{"compound": "Y2(SO4)3", "space_group": "R-3c", "method": "r²SCAN", "electron density of states mass [m_e]": 13, "effective density of conduction states at 300 K [per cm³]": 1.1e+21, "distance to the next conduction band [eV]": 0.00, "hole mass [m_e]": 9.3, "hole density of states mass [m_e]": 9.1, "effective density of valence states at 300 K [per cm³]": 6.9e+20}